BiCo₂CsO₆ (R3̄, rhombohedral) by r²SCAN => net moment per formula unit 0.00 μB
Rh₅Sn₃ (P6₃/mcm, hexagonal) by GGA-PBE => net moment per formula unit 0.00 μB